Calculated properties

Formula & Symmetry & Method & Remark & Result \\
\hline
Y3CuGeSe7 & P63 & HSE06 + SOC & - & thermoelectric power of the undoped crystal parallel to the a axis at 900 K 4 μV K⁻¹; thermopower S (undoped, c direction, 900 K) -999 μV K⁻¹ \\
CaSnS$_2$ & P2$_1$/m & HSE06 + SOC & - & intrinsic Seebeck coefficient along the direction of highest electrical conductivity at 600 K 194 μV K⁻¹; intrinsic Seebeck coefficient along the direction of highest electrical conductivity at 900 K 137 μV K⁻¹; thermopower S at 600 K (undoped, direction of second-highest electrical conductivity) 185 μV K⁻¹; thermopower S at 900 K (undoped, direction of second-highest electrical conductivity) 151 μV K⁻¹; zero-doping Seebeck coefficient at 600 K in the third most conductive principal direction -747 μV K⁻¹; zero-doping Seebeck coefficient at 900 K in the third most conductive principal direction -558 μV K⁻¹ \\
SrCuAs & P6$_3$/mmc & HSE06 + SOC & - & intrinsic Seebeck coefficient at 300 K 420 μV K⁻¹; intrinsic Seebeck coefficient at 600 K 198 μV K⁻¹; intrinsic Seebeck coefficient at 900 K 140 μV K⁻¹ \\
ordered CdSe$_{0.5}$S$_{0.5}$ & P$\bar{4}$m2 & r2SCAN + SOC & - & thermoelectric power of the undoped crystal parallel to the a axis at 900 K -472 μV K⁻¹; thermopower S (undoped, c direction, 900 K) -496 μV K⁻¹ \\
Tl$_2$ZrS$_3$ & P2$_1$/m & r2SCAN + SOC & The undoped crystal's own electrons and holes change the coefficient by 10 μV/K or more up to 10¹⁸ per cm³ at 900 K, and the second set's often at heavier doping and lower temperature too. Those values hang on the gap, and on giving electrons and holes the same relaxation time. r2SCAN usually makes a gap too narrow. HSE06 gives these bands a gap of 1.31 eV & intrinsic Seebeck coefficient at 600 K 383 μV K⁻¹; intrinsic Seebeck coefficient at 900 K 240 μV K⁻¹ \\
La$_2$Cu$_2$O$_2$TeSe & P4mm & r2SCAN + SOC & - & thermoelectric power of the undoped crystal parallel to the a axis at 900 K -127 μV K⁻¹; thermopower S (undoped, c direction, 900 K) -310 μV K⁻¹ \\
Tb$_3$WB$_7$ & Cmcm & r2SCAN + SOC & The undoped crystal's own electrons and holes change the coefficient by 10 μV/K or more up to 10²¹ per cm³ at 300 K, up to 10²¹ at 600 K and up to 10²¹ at 900 K, and the second set's often at heavier doping and lower temperature too. Those values, of which some even have their sign reversed, hang on the overlap, and on giving electrons and holes the same relaxation time. r2SCAN can close a real gap. In the DFT code and without spin-orbit coupling, HSE06 gives these bands no gap & intrinsic Seebeck coefficient at 300 K -14 μV K⁻¹; intrinsic Seebeck coefficient at 600 K 0 μV K⁻¹; intrinsic Seebeck coefficient at 900 K 0 μV K⁻¹ \\
Ba$_5$P$_4$ & Cmce & HSE06 + SOC & - & intrinsic Seebeck coefficient at 900 K 408 μV K⁻¹ \\
Ba$_2$ZnZrS$_5$ & Cmc2$_1$ & HSE06 + SOC & - & intrinsic Seebeck coefficient at 900 K -644 μV K⁻¹ \\
Sc$_2$Rh$_5$SiB$_2$ & P4/mbm & r2SCAN + SOC & The undoped crystal's own electrons and holes change the coefficient by 10 μV/K or more up to 10²¹ per cm³ at 300 K, up to 10²¹ at 600 K and up to 10²¹ at 900 K, and the second set's often at heavier doping and lower temperature too. Those values, of which some even have their sign reversed, hang on the overlap, and on giving electrons and holes the same relaxation time. r2SCAN can close a real gap. HSE06 gives these bands no gap & thermoelectric power of the undoped crystal parallel to the a axis at 300 K -15 μV K⁻¹; thermoelectric power of the undoped crystal parallel to the a axis at 600 K -38 μV K⁻¹; thermoelectric power of the undoped crystal parallel to the a axis at 900 K -56 μV K⁻¹; thermopower S (undoped, c direction, 300 K) -10 μV K⁻¹; thermopower S (undoped, c direction, 600 K) -20 μV K⁻¹; thermopower S (undoped, c direction, 900 K) -28 μV K⁻¹ \\
orthorhombic Sb$_2$S$_3$ & - & r2SCAN + SOC & - & thermoelectric power of the undoped crystal parallel to the a axis at 900 K 195 μV K⁻¹; intrinsic b-axis thermopower at 900 K -582 μV K⁻¹ \\
2H-MoSe2 & P63/mmc & HSE06 + SOC & - & intrinsic Seebeck coefficient at 900 K -81 μV K⁻¹ \\
NbIrS4 & Pmn21 & r2SCAN + SOC & The undoped crystal's own electrons and holes change the coefficient by 10 μV/K or more up to 10¹⁸ per cm³ at 300 K, up to 10²⁰ at 600 K and up to 10²⁰ at 900 K, and the second set's often at heavier doping and lower temperature too. Those values, of which some even have their sign reversed, hang on the gap, and on giving electrons and holes the same relaxation time. r2SCAN usually makes a gap too narrow. HSE06 gives these bands a gap of 0.85 eV & intrinsic Seebeck coefficient at 300 K -178 μV K⁻¹; intrinsic Seebeck coefficient at 600 K -149 μV K⁻¹; intrinsic Seebeck coefficient at 900 K -153 μV K⁻¹ \\
Ag$_2$SnTeS$_2$ & Imm2 & HSE06 + SOC & - & intrinsic Seebeck coefficient at 600 K -434 μV K⁻¹; intrinsic Seebeck coefficient at 900 K -306 μV K⁻¹ \\
CuPt-ordered InAs$_{0.5}$P$_{0.5}$ & R3m & HSE06 + SOC & - & thermoelectric power of the undoped crystal parallel to the a axis at 600 K -432 μV K⁻¹; thermoelectric power of the undoped crystal parallel to the a axis at 900 K -283 μV K⁻¹; thermopower S (undoped, c direction, 600 K) -561 μV K⁻¹; thermopower S (undoped, c direction, 900 K) -360 μV K⁻¹ \\
C$_8$H$_5$N$_4$NaO$_4$ & P$\bar{1}$ & r2SCAN + SOC & The holes are so heavy that they may hop rather than move in bands, which the calculation assumes & intrinsic Seebeck coefficient along the direction of highest electrical conductivity at 900 K -414 μV K⁻¹ \\